When BeZnPb2As4 (No. 82) is calculated with r2SCAN meta-GGA, the net magnetic moment is 0.00 μB/atom. We ran r2SCAN meta-GGA on TaCo3 (No. 69) and found that its net magnetic moment is 0.74 μB/atom. When LiCaVF6 (No. 149) is calculated with r2SCAN+U, the net magnetic moment is 0.22 μB/atom. We ran r2SCAN+rVV10 on NaAg2Cl5 (No. 63) and found that its net magnetic moment is 0.00 μB/atom. When Hf3Cr5 (No. 65) is calculated with DFT (PBEsol) (remark: doubtful), the net magnetic moment is 0.60 μB/atom. When VCu7 (No. 225) is calculated with r2SCAN meta-GGA, the net magnetic moment is 0.38 μB/atom. When InNbF5 (Imma) is calculated with r2SCAN meta-GGA, the net magnetic moment is 0.00 μB/atom. We ran r2SCAN meta-GGA on YCr2Si2 (I4/mmm) and found that its net magnetic moment is 0.00 μB/atom. We ran r2SCAN meta-GGA on PtBe2 (No. 139) and found that its net magnetic moment is 0.00 μB/atom. When V3PtN (No. 12) is calculated with r2SCAN meta-GGA, the net magnetic moment is 0.00 μB/atom. When La2CdIn5 (P4/mmm) is calculated with r2SCAN+rVV10, the net magnetic moment is 0.00 μB/atom. We ran r2SCAN+rVV10 on InSbS (No. 166) and found that its net magnetic moment is 0.00 μB/atom. We ran r2SCAN+rVV10 on LiSr6CoTa4O18 (No. 147) and found that its net magnetic moment is 0.00 μB/atom. When MoCo3 (No. 221) is calculated with DFT (PBEsol), the net magnetic moment is 0.13 μB/atom. We ran HSE06 hybrid DFT on Ni3Co4Ge2 (No. 164) and found that its net magnetic moment is 1.08 μB/atom. We ran r2SCAN+U on Na3NiOs2O9 (No. 164) and found that its net magnetic moment is 0.00 μB/atom.